AgPaB$_2$O$_6$ (R$\bar{3}$) | DFT-r2SCAN | net moment per formula unit: 0.00 μB
Ru$_4$Ti$_3$Sc$_2$Ba (P4/nmm) | DFT-r2SCAN | net moment per formula unit: 0.61 μB
Cs2HgF2 (P4/nmm) | DFT-r2SCAN | net moment per formula unit: 0.00 μB
BiSi2O4 (R-3m) | r²SCAN+rVV10 | net moment per formula unit: 0.00 μB
Sr3Ir2CrO9 (Cmcm) | DFT-r2SCAN (remark: another spin order may be lower) | net moment per formula unit: 2.03 μB
K$_4$Te$_2$S (P4$_2$/mcm) | DFT-r2SCAN | net moment per formula unit: 0.00 μB
Th3PN6 (Cmc21) | DFT-r2SCAN | net moment per formula unit: 0.66 μB
Mn$_3$Ti$_2$Sb$_2$ (R3m) | DFT-r2SCAN | net moment per formula unit: 6.74 μB
Ni$_2$Co$_3$Ru$_3$ (Pmm2) | DFT-r2SCAN (remark: another spin order may be lower) | net moment per formula unit: 7.60 μB
hexagonal Laves phase Ru$_2$Gd | vdW-DF3-opt2 | net moment per formula unit: 6.8 μB
AgRuMn$_2$ (P4/nmm) | DFT-r2SCAN | net moment per formula unit: 0.00 μB
DyV2Ga4 (I4/mmm) | DFT-r2SCAN (remark: 4f moments left out) | net moment per formula unit: 0.00 μB
W2TeSeS2 (Pmn21, No. 31) | r²SCAN+D4 | net moment per formula unit: 0.00 μB
K$_3$BP$_2$ (R$\bar{3}$c) | DFT-PBE | net moment per formula unit: 0.00 μB
MnSiO$_3$ (Pmma) | B1WC (remark: not the ground state) | net moment per formula unit: 5.0 μB
Pd$_8$Fe$_2$Sb (C2/m) | DFT-HSE06 | net moment per formula unit: 8.47 μB
MnFe (Cmmm) | LDA+SOC | net moment per formula unit: 0.02 μB
KReF6 (Fm-3m) | DFT (LDA) (remark: another spin order may be lower) | net moment per formula unit: 2.0 μB
InZnAsTe (Pmn2$_1$) | DFT-r2SCAN | net moment per formula unit: 0.00 μB
InAuMn (I4mm) | DFT (LDA) (remark: another spin order may be lower) | net moment per formula unit: 3.52 μB
MnCs$_2$F$_5$ (I4mm) | r²SCAN+U (remark: the magnetic order is undecided) | net moment per formula unit: 4.0 μB
RhRu (Pmma) | DFT-r2SCAN | net moment per formula unit: 0.00 μB
NiCoO$_3$ (R$\bar{3}$) | DFT-r2SCAN | net moment per formula unit: 2.96 μB
MnB (I4$_1$/amd) | DFT-PBEsol | net moment per formula unit: 1.48 μB
FeLiNa$_2$H$_6$ (Fm$\bar{3}$m) | r²SCAN+SOC (remark: another spin order may be lower) | net moment per formula unit: 1.00 μB
AlZn$_{17}$ZrLa$_{17}$Si$_{18}$ (Pmm2) | DFT-r2SCAN | net moment per formula unit: 0.00 μB
Ni2V4O9 (C2/c) | r²SCAN+U+rVV10 | net moment per formula unit: 0.00 μB
Sn$_2$InSr (I4/mcm) | r²SCAN+rVV10 | net moment per formula unit: 0.00 μB
CdPt$_2$La$_2$ (P4/mbm) | DFT-r2SCAN | net moment per formula unit: 0.00 μB
Ga$_3$Co$_6$Nb$_2$Ti (Immm) | DFT-PBEsol (remark: another spin order may be lower) | net moment per formula unit: 4.99 μB
Si$_{41}$C$_{39}$ (P$\bar{4}$) | DFT-r2SCAN | net moment per formula unit: 0.00 μB
InFeAg$_2$O$_4$ (C2/m) | DFT-r2SCAN | net moment per formula unit: 0.00 μB